First-principles data

- Al5TiO9 (P-1): DFT (r2SCAN) mass that the first step takes up as Ni 7.7 %